Computed values

compound & symmetry & method & result \\
\hline
PbSnI4 & C2/m & r²SCAN+rVV10 & layer electron affinity 3.68 eV; layer thickness between outermost nuclei 3.77 Å; layer strain when freed 0.0 %; layer spacing in the crystal 7.05 Å; shortest contact between layers 4.18 Å \\
triclinic Fe2SrRbBr8 & P1 & r²SCAN+U+rVV10 shifted to the HSE06 gap & refractive index at long wavelengths 1.86; electronic permittivity 3.46; refractive index at 589 nm 1.98; birefringence at long wavelengths 0.055; birefringence at 589 nm 0.081; onset of direct absorption at 1 per μm 1.65 eV \\
monoclinic C5H7N2O3PZn & P2_1/c & r²SCAN+rVV10 & exfoliation energy 16.5 meV/Å²; exfoliation energy 15 meV/atom; layer ionisation energy 5.00 eV; layer electron affinity 1.59 eV; layer thickness between outermost nuclei 11.27 Å \\
rhombohedral YCl & R-3m & r²SCAN+rVV10 & depth of a free layer's highest filled level below the vacuum's 3.93 eV; step in the vacuum level across a free layer 0.00 eV; computed excess of a free layer's band gap over the crystal's 0.00 eV; net moment of a free layer 14.3 μB per nm²; exfoliation energy 13.7 meV/Å² \\
Zr3S3Se2Te & Cm & rVV10 & volume 25.8 Å³ per atom \\
SrCuSb2O5 & P-3 & DFT-r2SCAN & density 5.67 g/cm³; energy above competing phases 75 meV/atom; cohesive energy 4.53 eV/atom; states at Fermi level 0.03 per eV per atom \\
hexagonal GaAuHf4C2 & P-6m2 & DFT-r2SCAN & absorption of a small sphere in water (400 to 700 nm) 17 μm²/μm³; absorption of a small sphere in water (700 to 1350 nm) 6.4 μm²/μm³ \\
orthorhombic GaAu2Mg5 & Pbam & DFT-r2SCAN & interband ε2 (0.5 eV) 143; interband ε2 (0.75 eV) 102; interband ε2 (1 eV) 77; interband ε2 (1.25 eV) 57; interband ε2 (1.5 eV) 34; interband ε2 (2 eV) 20 \\